Simulation summary

| crystal | space group | system | functional | remark | mean transverse strain [%] |
|---|---|---|---|---|---|
| Cs4RbCuSb2 | R-3m | +2% uniaxial strain along [1-100] | HSE06 | - | -0.680 |
| LiIn5S4Se4 | #111 | +1% strain applied along the [110] axis | r²SCAN | - | -0.269 |
| Mg3BN3 | #123 | +2.4% strain applied along the [001] axis | r²SCAN | - | -0.386 |
| tetragonal KMnF3 | #140 | -3% strain applied along the [001] axis | PBEsol | not the ground state | 1.096 |